- Li<sub>6</sub>MoN<sub>4</sub> in P4<sub>2</sub>/nmc: DFT-r2SCAN shear modulus 72.6 GPa, Young's modulus 171 GPa, Poisson ratio 0.18, density 3.00 g/cm³, hydrostatic bulk modulus 88.6 GPa, universal anisotropy index 0.04
- YScCu in Pnma: DFT-r2SCAN shear modulus 16.8 GPa, Young's modulus 46.6 GPa, Poisson ratio 0.38, density 4.91 g/cm³, hydrostatic bulk modulus 67.0 GPa, universal anisotropy index 20
- C<sub>12</sub>H<sub>12</sub>CoN<sub>10</sub>O<sub>10</sub>S<sub>2</sub> in P-1: r2SCAN+rVV10 shear modulus 7.9 GPa, Young's modulus 20.7 GPa, Poisson ratio 0.31, density 1.94 g/cm³, hydrostatic bulk modulus 16.1 GPa, universal anisotropy index 2.3
- C<sub>17</sub>H<sub>12</sub>FNO in P-1: r2SCAN+rVV10 shear modulus 5.8 GPa, Young's modulus 15.0 GPa, Poisson ratio 0.30, density 1.46 g/cm³, hydrostatic bulk modulus 11.5 GPa, universal anisotropy index 2.9
- Ag2SiS3 in Cc: r2SCAN+rVV10 shear modulus 19 GPa, Young's modulus 50 GPa
- CoPd<sub>3</sub>Al<sub>6</sub> in P3m1: DFT-r2SCAN shear modulus 74.2 GPa, Young's modulus 190 GPa, Poisson ratio 0.28, density 5.88 g/cm³, hydrostatic bulk modulus 143 GPa, universal anisotropy index 0.09
- V6Mo5Ir in Immm: DFT-r2SCAN shear modulus 105 GPa, Young's modulus 275 GPa, Poisson ratio 0.32, density 9.56 g/cm³, hydrostatic bulk modulus 250 GPa, universal anisotropy index 0.44
- LiLaGe<sub>2</sub> in Pnma: DFT-r2SCAN shear modulus 44.1 GPa, Young's modulus 106 GPa, Poisson ratio 0.20, density 5.58 g/cm³, hydrostatic bulk modulus 55.3 GPa, universal anisotropy index 0.69
- K2ZrSi3O9 in P63/m: DFT-r2SCAN shear modulus 41.1 GPa, Young's modulus 103 GPa, Poisson ratio 0.25, density 3.10 g/cm³, hydrostatic bulk modulus 67.2 GPa, universal anisotropy index 0.32; vs experiment: density 3.15 g/cm³ (wadeite)
- Ga<sub>2</sub>CrSbO<sub>8</sub> in Cmmm: r2SCAN+U shear modulus 112 GPa, Young's modulus 288 GPa, Poisson ratio 0.28, density 6.00 g/cm³, hydrostatic bulk modulus 216 GPa, universal anisotropy index 1.2
- Mg<sub>2</sub>ZnO<sub>3</sub> in Imm2: r2SCAN+rVV10 shear modulus 46 GPa, Young's modulus 124 GPa
- KCaP<sub>3</sub>O<sub>9</sub> in P-6c2: DFT-r2SCAN shear modulus 22.3 GPa, Young's modulus 57.9 GPa, Poisson ratio 0.30, density 2.50 g/cm³, hydrostatic bulk modulus 47.4 GPa, universal anisotropy index 0.06
- MgRh<sub>4</sub>Sn<sub>6</sub> in I-42m: DFT-r2SCAN shear modulus 56.8 GPa, Young's modulus 147 GPa, Poisson ratio 0.29, density 8.34 g/cm³, hydrostatic bulk modulus 118 GPa, universal anisotropy index 0.21
- MgZn2P2 in P-3m1: DFT-r2SCAN shear modulus 44 GPa, Young's modulus 111 GPa
- La<sub>2</sub>NiCoO<sub>6</sub> in P2<sub>1</sub>/c: r2SCAN+U shear modulus 71.6 GPa, Young's modulus 188 GPa, Poisson ratio 0.31, density 7.11 g/cm³, hydrostatic bulk modulus 165 GPa, universal anisotropy index 0.16
- Fe<sub>6</sub>PdPt in Cmmm: DFT-r2SCAN shear modulus 50.4 GPa, Young's modulus 139 GPa, Poisson ratio 0.37, density 10.2 g/cm³, hydrostatic bulk modulus 183 GPa, universal anisotropy index 6.5